First-principles data

| Formula | Symmetry | System | Functional | Share of the equilibrium shape on {113} [%] |
|---|---|---|---|---|
| Li2Rh2C | P4/mmm | face: (1 1 3) | r²SCAN | 11.9 |